Experimental results

[experimental] Sr2Fe2O5 (Pnma, for Fe, 77 K): ordered moment = 4.5 μB
[experimental] PrNi2B2C (for Pr, along [110]): ordered moment = 0.81 μB